* B$_3$N$_2$P (I$\bar{4}$m2), +1% (100) biaxial strain: AM05 mean atomic volume 7.7 Å^3/atom
* HgAl2Te4 (I-4): hybrid DFT (HSE06) mean atomic volume 32.9 Å^3/atom
* AgAl3 (Pm-3m): DFT (PBEsol) mean atomic volume 16.4 Å^3/atom
* Sr$_3$Au$_2$O$_6$ (Pmmm): the Bethe-Salpeter equation (on r²SCAN's bands) first bright exciton energy above S$_1$ 955 meV, total oscillator strength of the lowest bright exciton 0.17 per nm³, oscillator strength f of the lowest-energy bright exciton, maximized over light polarization 0.5 per nm³, ΔE$_{ST}$ 325.5 meV